At the r²SCAN level, Al4AuCoY2 (space group Amm2) shows a states at the Fermi level per eV per atom of its element (Y 4d) of 0.55, a states at the Fermi level per eV per atom of its element (Co 3d) of 0.76, a states at the Fermi level per eV per atom of its element (Au 5d) of 0.054 and a states at the Fermi level per eV per atom of its element (Al 3p) of 0.23. At the r²SCAN+rVV10 level, TlTe (space group I4/mcm) shows a states at the Fermi level per eV per atom of its element (Tl 6s) of 0.095, a states at the Fermi level per eV per atom of its element (Tl 6p) of 0.042, a states at the Fermi level per eV per atom of its element (Te 5s) of 0.014 and a states at the Fermi level per eV per atom of its element (Te 5p) of 0.42. At the r²SCAN level, PrPd2Ga (space group Pnma) shows a states at the Fermi level per eV per atom of its element (Pr 5d) of 0.58, a states at the Fermi level per eV per atom of its element (Pd 4d) of 0.18, a states at the Fermi level per eV per atom of its element (Ga 4s) of 0.053 and a states at the Fermi level per eV per atom of its element (Ga 4p) of 0.62. At the r²SCAN level, AuIr2Ca6 (space group Immm) shows a states at the Fermi level per eV per atom of its element (Ca 3d) of 0.29, a states at the Fermi level per eV per atom of its element (Ir 5d) of 0.28 and a states at the Fermi level per eV per atom of its element (Au 5d) of 0.034. At the r²SCAN level, Cd8Pt4Ca3 (space group Fm-3m) shows a states at the Fermi level per eV per atom of its element (Ca 3d) of 0.51, a states at the Fermi level per eV per atom of its element (Pt 5d) of 0.22 and a states at the Fermi level per eV per atom of its element (Cd 4d) of 0.009. According to r²SCAN, Pd2YO4 (space group I41/a) has a states at the Fermi level per eV per atom of its element (Y 4d) of 0.030, a states at the Fermi level per eV per atom of its element (Pd 4d) of 0.65 and a states at the Fermi level per eV per atom of its element (O 2p) of 0.23. At the r²SCAN+rVV10 level, PdTe2 (space group Pnma) shows a states at the Fermi level per eV per atom of its element (Pd 4d) of 0.29, a states at the Fermi level per eV per atom of its element (Te 5s) of 0.034 and a states at the Fermi level per eV per atom of its element (Te 5p) of 0.42. At the r²SCAN level, Rh6Sc5Y (space group Cmmm) shows a states at the Fermi level per eV per atom of its element (Y 4d) of 0.22, a states at the Fermi level per eV per atom of its element (Sc 3d) of 0.22 and a states at the Fermi level per eV per atom of its element (Rh 4d) of 0.25. At the r²SCAN level, In2ZnBa5 (space group Pbam) shows a states at the Fermi level per eV per atom of its element (Ba 5d) of 0.52, a states at the Fermi level per eV per atom of its element (Zn 3d) of 0.005, a states at the Fermi level per eV per atom of its element (In 5s) of 0.022 and a states at the Fermi level per eV per atom of its element (In 5p) of 0.62. According to r²SCAN+rVV10, PbEu3N (space group Pm-3m) has a states at the Fermi level per eV per atom of its element (Eu 5d) of 0.31, a states at the Fermi level per eV per atom of its element (Eu 4f) of 2.58, a states at the Fermi level per eV per atom of its element (Pb 6s) of 0.003, a states at the Fermi level per eV per atom of its element (Pb 6p) of 0.35 and a states at the Fermi level per eV per atom of its element (N 2p) of 0.27. According to r²SCAN, Pt4Sr2As2P (space group I-4m2) has a states at the Fermi level per eV per atom of its element (Sr 4d) of 0.22, a states at the Fermi level per eV per atom of its element (Pt 5d) of 0.82, a states at the Fermi level per eV per atom of its element (As 4s) of 0.023, a states at the Fermi level per eV per atom of its element (As 4p) of 0.54 and a states at the Fermi level per eV per atom of its element (P 3p) of 0.37. According to r²SCAN, RuMnV4 (space group Cmmm) has a states at the Fermi level per eV per atom of its element (V 3d) of 0.66, a states at the Fermi level per eV per atom of its element (Mn 3d) of 0.35 and a states at the Fermi level per eV per atom of its element (Ru 4d) of 0.24. At the r²SCAN level, GaZn3O4 (space group I-42m) shows a states at the Fermi level per eV per atom of its element (Zn 3d) of 0.001, a states at the Fermi level per eV per atom of its element (Ga 4s) of 0.11, a states at the Fermi level per eV per atom of its element (Ga 4p) of 0.068 and a states at the Fermi level per eV per atom of its element (O 2p) of 0.047. According to r²SCAN, CuPtRuHf (space group Pmmm) has a states at the Fermi level per eV per atom of its element (Hf 5d) of 0.33, a states at the Fermi level per eV per atom of its element (Ru 4d) of 1.64, a states at the Fermi level per eV per atom of its element (Pt 5d) of 0.41 and a states at the Fermi level per eV per atom of its element (Cu 3d) of 0.27. At the r²SCAN level, Sc6SnAs2Te3 (space group C2/m) shows a states at the Fermi level per eV per atom of its element (Te 5p) of 0.078. According to r²SCAN+rVV10, La3GaN (space group Pm-3m) has a states at the Fermi level per eV per atom of its element (La 5d) of 0.57, a states at the Fermi level per eV per atom of its element (La 4f) of 0.058, a states at the Fermi level per eV per atom of its element (Ga 4s) of 0.003, a states at the Fermi level per eV per atom of its element (Ga 4p) of 0.23 and a states at the Fermi level per eV per atom of its element (N 2p) of 0.035.